intermetallic Ta2RhAu [P4/nmm]
functional: r2SCAN
volume: 16.6 Å³/atom

ZrSi2-type hafnium digermanide
functional: PET-MAD-S 1.6 (machine-learned potential)
remark: without LO-TO splitting
highest zone-center phonon frequency: 242 cm-1